First-principles data

| Formula | Space group | System | Functional | Remark | Result |
|---|---|---|---|---|---|
| Ir3 Rh3 V2 | P-6m2 | - | r²SCAN | - | ΔE_hull 0.0 meV atom⁻¹; atomisation energy per atom 6.38 eV/atom; Fermi-level density of states 0.44 per eV per atom; band value of the electronic specific heat coefficient 8.32 mJ/(mol K²); calculated density 15.07 g/cm3; SOC-corrected formation energy -0.498 eV/atom |
| As1 Gd1 Pt1 | P63/mmc | - | r²SCAN | - | ΔE_hull 0.0 meV atom⁻¹; atomisation energy per atom 5.55 eV/atom; Fermi-level density of states 0.19 per eV per atom; band value of the electronic specific heat coefficient 1.32 mJ/(mol K²); calculated density 11.47 g/cm3; SOC-corrected formation energy -1.338 eV/atom |
| Co1 Hf2 In1 | C2/m | - | PBEsol+DMFT at 600 K with a fixed double counting | - | magnetic-ion contribution to the states at the poorer edge of the DMFT gap (0 if there is no gap or a wide band sets it) 0.00 %; electronic heat capacity coefficient by DMFT 8.92 mJ/(mol K²) |
| P2 Si2 Ta1 V1 | P4mm | lattice parameters set to TaVSi2As2 values | PBEsol+DMFT | - | Sommerfeld constant 4.746 mJ/(mol K²) |
| Al6 Co5 Pt1 | Cmmm | - | PBEsol+DMFT | - | Sommerfeld constant 38.11 mJ/(mol K²) |
| LaNiCuAl | R3m | - | r²SCAN | - | ΔE_hull 23 meV atom⁻¹; atomisation energy per atom 4.44 eV/atom; Fermi-level density of states 0.65 per eV per atom; band value of the electronic specific heat coefficient 6.16 mJ/(mol K²); calculated density 6.23 g/cm3 |
| A15 Nb3Pt | Pm-3n | - | PET-OMAD-S (machine-learned potential) | - | lowest optical phonon frequency at Γ (imaginary shown as negative) 94.10 1/cm; linear CTE α_avg (300 K) 7.454 ppm/°C; Gruneisen gamma at 300 K 1.872; C_p(300 K) 97.20 J/(mol K); entropy at 298.15 K 148.80 J/(mol K) |
| Np1 Pb2 Rb3 Se6 | C2/m | - | r2SCAN+rVV10 | - | ΔE_hull 0.0 meV atom⁻¹; atomisation energy per atom 3.70 eV/atom; Fermi-level density of states 0.31 per eV per atom; band value of the electronic specific heat coefficient 8.6 mJ/(mol K²); calculated density 5.99 g/cm3; SOC-corrected formation energy -1.177 eV/atom |
| silicon calcium oxynitride glass (Ca/(Si+Ca) = 0.31, N/(N+O) = 0.5) | - | - | r2SCAN+rVV10 | a learned potential made the glass | vibrational contribution to the entropy at 300 K 1.72 k_B per atom; zero-point energy 95.6 meV atom⁻¹ |
| BaSr2 | Immm | - | r²SCAN | - | ΔE_hull 14 meV atom⁻¹; atomisation energy per atom 1.87 eV/atom; band value of the electronic specific heat coefficient 8.16 mJ/(mol K²); calculated density 2.87 g/cm3 |
| Cs1 Cu2 Gd1 P2 | P-3m1 | - | r²SCAN | - | ΔE_hull 0.0 meV atom⁻¹; atomisation energy per atom 4.03 eV/atom; Fermi-level density of states 0.11 per eV per atom; band value of the electronic specific heat coefficient 1.62 mJ/(mol K²); calculated density 5.99 g/cm3 |
| Mn1 Mo1 Pt6 | P4/mmm | - | r²SCAN | - | ΔE_hull 14 meV atom⁻¹; atomisation energy per atom 5.77 eV/atom; Fermi-level density of states 0.54 per eV per atom; band value of the electronic specific heat coefficient 10.16 mJ/(mol K²); calculated density 18.09 g/cm3; SOC-corrected formation energy -0.386 eV/atom |
| Ga1 Rh7 | Fm-3m | lattice parameters set to Co7Ga values | PBEsol+DMFT | - | Sommerfeld constant 16.088 mJ/(mol K²) |
| Sc2 Se3 | Fddd | - | r²SCAN | - | 50 K vibrational entropy 15.5 J/(mol K); 100 K vibrational entropy 55.5 J/(mol K); 200 K vibrational entropy 122.5 J/(mol K); 298 K vibrational entropy 168.0 J/(mol K); 600 K vibrational entropy 252.5 J/(mol K); 1000 K vibrational entropy 315.5 J/(mol K) |
| Ca8 Pt1 Zn2 | C2/m | - | r²SCAN | - | ΔE_hull 55 meV atom⁻¹; atomisation energy per atom 2.57 eV/atom; Fermi-level density of states 1.05 per eV per atom; band value of the electronic specific heat coefficient 27.2 mJ/(mol K²); calculated density 3.18 g/cm3; SOC-corrected formation energy -0.267 eV/atom |
| Au2 Pt1 Sc5 | Pbam | - | r²SCAN | - | ΔE_hull 32 meV atom⁻¹; atomisation energy per atom 4.93 eV/atom; Fermi-level density of states 0.76 per eV per atom; band value of the electronic specific heat coefficient 14.32 mJ/(mol K²); calculated density 8.25 g/cm3; SOC-corrected formation energy -0.868 eV/atom |